Calculated properties

Within r2SCAN+D4, h-boron nitride is found to have a total magnetic moment of 0.00 μB per formula unit.

LiIr2Zn4 [I4/mmm] was studied in r²SCAN, where its total magnetic moment equals 0.00 μB/formula unit.

YbPdSb [F-43m] was studied in r²SCAN, where its magnetic moment per formula unit equals 0.47 μB.

SnHfFe2 [Fm-3m, cubic] was studied in GGA-PBE, where its magnetic moment per formula unit equals 0.00 μB.

Within r2SCAN+U, MnNa4TeO6 [C2, monoclinic] is found to have a magnetic moment of 0.00 μB per formula unit.

Cd2Ti [P6/mmm, hexagonal] was studied in optB86b-vdW, where its total magnetic moment equals 0.00 μB/formula unit.

Within rVV10, MnPdO4 [P-1] is found to have a magnetic moment of 0.00 μB/formula unit.

Within r2SCAN+U, Ni5Li3O10 [P-1, triclinic] is found to have a net moment of 0.00 μB/formula unit.